Calculated properties

Crystal; Symmetry; Functional; r²SCANh bandgap Eg [eV]; Minimum direct gap minus fundamental gap from r2SCANh [eV]; observed
ZnCr2Se4; #186; r2SCANh; 1.07; 0.24; ZnCr2Se4 (spinel, Fd-3m): optical gap 1.28 eV (absorption edge)
MgMnVTe3; #187; r2SCANh; 1.68; 0.51; -
SrCrTe2; Cmcm; r2SCANh; 1.31; 0.13; -
FePO4; #20; r2SCANh; 3.80; 0.01; -